Simulation summary

formula  space group  case  theory  remark  result
LaPbO₂F  P2₁/m, No. 11  -  HSE06  -  volume 20.1 Å³ per atom
Fe₆VGe  P4/mmm, No. 123  -  r2SCAN with spin–orbit coupling  -  spin magnetisation 1.54 T
Ga₃MgY  Cmcm, No. 63  -  r²SCAN  metallic, and in good metals electrons carry most of the heat  bulk over shear modulus 1.54; longitudinal sound speed 5.00 km/s; transverse sound speed 2.95 km/s; mean sound speed 3.27 km/s; Debye temperature 355 K; minimum lattice thermal conductivity 0.81 W/(m K)
POCl  P4/nmm  -  SCAN+rVV10  -  hole mass (harmonic mean over directions) 0.706 m_e
Cu2In2Se3S  C2  (101) surface  r²SCAN  -  surface energy 0.48 J/m²
Cu3SnSe2S2  C2  -  r²SCAN  -  elastic constant (C11) 109 GPa; elastic constant (C12) 63.3 GPa; elastic constant (C13) 50.0 GPa; elastic constant (C22) 93.7 GPa; elastic constant (C23) 64.0 GPa; elastic constant (C33) 109 GPa
Ti3RuSe6  R-3  -  HSE06  -  sizes of the largest moments within atomic spheres (Ti) 0.76 μB; sizes of the largest moments within atomic spheres (Ru) 0.11 μB
AlIn₃Pd₄  R3, No. 146  -  r²SCAN  -  mean Bader basin volume (Pd) 19.6 Å³; mean Bader basin volume (In) 16.5 Å³; mean Bader basin volume (Al) 8.8 Å³
Sr2Cu4ZnSi3  P-4m2  -  r²SCAN  -  mean Bader charge (Sr) 1.35 e; mean Bader charge (Cu) -0.38 e; mean Bader charge (Zn) 0.08 e; mean Bader charge (Si) -0.42 e
AlRh₄La₂Ge₃  P4̄m2, No. 115  -  r²SCAN  -  unscreened plasma energy of free electrons 3.79 eV; least unscreened plasma energy over polarisations 2.51 eV; lowest plasmon 14.75 eV; sunlight absorbed by an opaque piece 43 %; daylight through a 10 nm film 30 %; width of hyperbolic range 0.00 eV
Al₇BN₈  Cm, No. 8  Pᵢ defect  HSE06  -  zero phonon line (hole capture at charge 0) 3.04 eV; relaxation energy (hole capture at charge 0) 1.52 eV; mean phonon energy (hole capture at charge 0) 59 meV; lower bound on the Huang Rhys factor (hole capture at charge 0) 25.6; classical barrier to nonradiative capture (hole capture at charge 0) 0.38 eV; emission peak if radiative (hole capture at charge 0) 1.52 eV
Zn₂PtY₈  C2/m, No. 12  -  r²SCAN  -  Curie Weiss temperature 35 K